Computed values

We ran PET-OMAD-S (machine-learned potential) on AuAg [P-6m2] and found that its ΔE relative to R-3m is -13.53 meV atom⁻¹.